DFT results

At the HSE06+D3 level, Al2SnTe (aluminum tin telluride) in I-42d, no. 122 shows a net magnetic moment of 0.0 μB per atom.
According to r2SCAN+U, BaV3O8 (barium vanadium oxide) in P21/m, no. 11 has a net magnetic moment of 0.0 μB per atom.
According to DFT (r2SCAN), AgNi(SO4)2 in P-1, no. 2 has a net magnetic moment of 0.1 μB per atom.
According to r2SCAN+U, MnNbVO6 in P21/m has a net magnetic moment of 0.0 μB per atom.
According to r2SCAN+U, Ni7Ga2O10 (nickel gallium oxide) in P21/m, no. 11 has a net magnetic moment of 0.1 μB per atom.
At the r2SCAN+U level, Sr2V3O8(OH) in P21/m shows a net magnetic moment of 0.0 μB per atom.
At the DFT (r2SCAN) level, the Co-Ni-Pt-Cu compound Co4NiPt4Cu in Cm, no. 8 (at 1.5 gigapascals) shows a net magnetic moment of 1.0 μB per atom.
At the DFT (r2SCAN) level, MnAu6Ga in C2/m shows a net magnetic moment of 0.6 μB per atom.
At the DFT (r2SCAN) level, the Fe-Ga-Al compound Fe6GaAl5 in Cmmm, no. 65 shows a net magnetic moment of 0.0 μB per atom.
According to DFT (r2SCAN), CrB-type LaGa has a net magnetic moment of 0.0 μB per atom.
According to r2SCAN+rVV10, Ta4WSb3As in Cm, no. 8 has a net magnetic moment of 0.0 μB per atom.
At the DFT (r2SCAN) level, Gd3MgAlS7 (gadolinium magnesium aluminum sulfide) in P63, no. 173 shows a net magnetic moment of 0.0 μB per atom.